Simulation summary

r2SCAN predicts that TiFe2Pd8 [C2/m] has an energy above the ground-state hull of 36 meV atom⁻¹, an E_coh per atom of 4.57 eV/atom, a DOS at EF of 0.54 per eV per atom, a bare Sommerfeld coefficient of 14.1 mJ/(mol K²) and a mass density of 10.5 g/cc. r2SCAN+U gives CoGa(BO3)2 [R-3] a vibrational contribution to the entropy at 50 K of 2 J/(mol K), a vibrational contribution to the entropy at 100 K of 15 J/(mol K), a vibrational contribution to the entropy at 200 K of 61 J/(mol K), a vibrational contribution to the entropy at 298 K of 110 J/(mol K), a vibrational contribution to the entropy at 600 K of 235 J/(mol K) and a vibrational contribution to the entropy at 1000 K of 348 J/(mol K). r2SCAN gives Sc2ZrIr [Cmcm, No. 63] an energy above the ground-state hull of 88 meV atom⁻¹, an E_coh per atom of 5.80 eV/atom, a DOS at EF of 0.89 per eV per atom, a bare Sommerfeld coefficient of 8.36 mJ/(mol K²), a mass density of 7.30 g/cc and a formation enthalpy with spin-orbit coupling of -0.581 eV/atom. r2SCAN gives Ca2Ni2Ga [Immm] an energy above the ground-state hull of 1 meV atom⁻¹, an E_coh per atom of 3.59 eV/atom, a DOS at EF of 0.46 per eV per atom, a bare Sommerfeld coefficient of 5.45 mJ/(mol K²) and a mass density of 4.60 g/cc. r2SCAN+rVV10 predicts that ScBr3 [R-3] has a vibrational contribution to the entropy at 50 K of 28.0 J/(mol K), a vibrational contribution to the entropy at 100 K of 68.0 J/(mol K), a vibrational contribution to the entropy at 200 K of 124.8 J/(mol K), a vibrational contribution to the entropy at 298 K of 162.0 J/(mol K), a vibrational contribution to the entropy at 600 K of 230.0 J/(mol K) and a vibrational contribution to the entropy at 1000 K of 280.8 J/(mol K). In experiments on ScBr3 (R-3), the standard entropy is 155 J/(mol K). r2SCAN gives Y2NiGe3 [P6/mmm, No. 191] an energy above the ground-state hull of 3 meV atom⁻¹, an E_coh per atom of 4.91 eV/atom, a DOS at EF of 0.33 per eV per atom, a bare Sommerfeld coefficient of 4.74 mJ/(mol K²) and a mass density of 6.42 g/cc. r2SCAN gives Cu3Al with 4 of 18 Cu atoms replaced by Au a volumetric change from elements to compound of -3.44 %, an enthalpy of formation of -0.225 eV/atom and an energy with respect to the most stable combination of other phases of -0.0090 eV/atom. r2SCAN predicts that Ba2Pd3PtSb4 [P-4m2, No. 115] has an energy above the ground-state hull of 13 meV atom⁻¹, an E_coh per atom of 4.09 eV/atom, a DOS at EF of 0.51 per eV per atom, a bare Sommerfeld coefficient of 12.1 mJ/(mol K²), a mass density of 8.64 g/cc and a formation enthalpy with spin-orbit coupling of -0.853 eV/atom.